DFT results

According to r²SCAN, CrTlO<sub>3</sub> [Pnma] has a unit-cell volume of 221.4 Å³ and a number of atoms in the cell of 20.